Computed values

formula  symmetry  system  theory  remark  result
monoclinic RbNdP₄O₁₂ (rubidium neodymium tetraphosphate)  C2/c  at a temperature of 600 K  DFT-r2SCAN  -  κ_lat (a axis) 0.98 W/mK; κL along b 0.95 W/mK; c-axis phonon thermal conductivity kph 0.87 W/mK
KNdGeS4  P21  at 600 K  r2SCAN+rVV10  -  κ_lat 0.56 W/mK; lattice thermal conductivity without isotope scattering 0.56 W/mK; lattice thermal conductivity of a polycrystal with 100 nm grains 0.51 W/mK; lattice component of thermal diffusivity 0.36 mm²/s; constant-volume heat capacity 1.57 MJ/(m³ K); heat-capacity-weighted anharmonic linewidth (% of frequency) 7.5
orthorhombic TaNi₃  -  at a temperature of 600 K  DFT-r2SCAN  metallic, and in good metals electrons carry most of the heat; the lattice part leaves out scattering by electrons, so may be too high  κ_lat 4.6 W/mK; lattice thermal conductivity without isotope scattering 4.7 W/mK; lattice thermal conductivity of a polycrystal with 100 nm grains 3.8 W/mK; lattice component of thermal diffusivity 1.4 mm²/s; constant-volume heat capacity 3.39 MJ/(m³ K); heat-capacity-weighted anharmonic linewidth (% of frequency) 1.7
orthorhombic Zn₂AlO₂N  Cmc2₁  at a temperature of 300 K  DFT-r2SCAN  -  κ_lat (a axis) 24 W/mK; κL along b 27 W/mK; c-axis phonon thermal conductivity kph 26 W/mK